Computed values

| Formula | Space group | Method | Effective density of states at the valence band edge at 300 K [cm^-3] | Separation of the two highest valence bands in the VBM spin channel [eV] | Magnitude of the VBM offset between spin channels [eV] |
|---|---|---|---|---|---|
| rhombohedral lithium plutonium sulfide Li₈PuS₆ | R-3 | r2SCAN | 3.5e+19 | 0.19 | 0.60 |